DFT results

HfSi2O6 [C2/c] was studied in HSE06, where its theoretical band gap equals 7.4 eV.
Within DD-r²SCANH, C₁₄H₄S₁₂ [P2₁, monoclinic] (under uniaxial strain of -1.6% in the [100] direction) is found to have a theoretical band gap of 3.0 eV.
Ca₆AsN₂I₃ [C2/m, monoclinic] was studied in HSE06, where its theoretical band gap equals 2.8 eV.
Within HSE06, PbGe3C2 [P3m1] is found to have a theoretical band gap of 0.0 eV.